Simulation summary

Na2Se2 (sodium selenide) [P6_3/mmc, #194], (10-10) slab, terminated by Na (out of NaSe2), with 2 Se (out of NaSe2) and 2 Na beneath by r2SCAN+rVV10 -> computed gap at face 0.82 eV
Ag2PdF6 [P42/mnm], (001) surface, ending in Ag over 2 F by r²SCAN -> computed gap at face 1.01 eV
GdCuO2 [P63/mmc], (10-11) surface, ending in half a plane of Gd over O by r²SCAN -> computed gap at face 1.79 eV
CaTi5O11 (calcium titanium oxide) [Pnma, #62], (110) slab, O-terminated, with half a layer of Ti, 3 O, Ti, O, CaO2, Ti, half a layer of Ti, O, 2 O, Ti and O beneath by r²SCAN -> computed gap at face 2.28 eV
Ca3Cu2Zn2As4 (calcium copper zinc arsenide) [P-3m1, #164], (0001) slab, Zn-terminated, with As beneath by r²SCAN -> computed gap at face 0.21 eV
double perovskite FeCa2SbO6, (10-1) slab, terminated by 2 O, with O beneath by r2SCAN+U -> computed gap at face 2.13 eV
orthorhombic W3Sc2O12, (010) slab, terminated by 4 O, with W and 2 W beneath by r²SCAN -> computed gap at face 2.39 eV
FeCrO3 [R-3], (01-12) surface, ending in 2 O over Fe by r2SCAN+U -> computed gap at face 1.47 eV
MgB2O4 [C2/c, #15], (40-1) slab, O-terminated, with BO beneath by r²SCAN -> computed gap at face 5.67 eV
TaWO5 (tantalum tungsten oxide) [C2/c, #15], (11-1) slab, terminated by half a layer of W, with O beneath by r2SCAN+U -> computed gap at face 1.15 eV
PtSr2SbO6 [C2/m, #12], (100) slab, Sr-terminated, with O beneath by r²SCAN (remark: The ionisation energy lies outside the usual range, so it may be wrong) -> computed gap at face 0.57 eV
Mn2Na3SbO6 [C2/m, #12], (010) slab, NaMn-terminated, with 2 O beneath by r2SCAN+U -> computed gap at face 1.81 eV
SeO2 [P212121], (010) surface, ending in Se over O by r2SCAN+rVV10 -> computed gap at face 3.81 eV